Simulation summary

[r2SCAN+D3(BJ)-ATM+SOC] SiSbSe₃ [No. 148]: mean electron mass = 0.18 electron masses